Simulation summary

Hg4SiS6 in Cc / r2SCAN + SOC / valence-band spin splitting: 24 meV / conduction-electron spin splitting: 0.00 meV / CB spin-splitting coefficient α: 0.12 eV Å
monoclinic In2SbP in Cm / r2SCAN + SOC / valence-band spin splitting: 0.00 meV / α (VB spin splitting): 0.62 eV Å / conduction-electron spin splitting: 0.00 meV / CB spin-splitting coefficient α: 0.78 eV Å
orthorhombic MnZn2H5 in Imm2 / r2SCAN + SOC / valence-band spin splitting: 0.00 meV / conduction-electron spin splitting: 0.00 meV
Sr2RhH7 in C2/c / r2SCAN + SOC / valence-band spin splitting: 0.00 meV / α (VB spin splitting): 0.00 eV Å / conduction-electron spin splitting: 0.00 meV / CB spin-splitting coefficient α: 0.00 eV Å